DFT results

V5Zn (C2/m) by r2SCAN → hull distance 40 meV per atom, E_coh 4.13 eV/atom, density of states at the Fermi level 0.87 per eV per atom, band-structure Sommerfeld coefficient γ_band 12.30 mJ/(mol K²), crystallographic density Dx 6.64 g/cm^3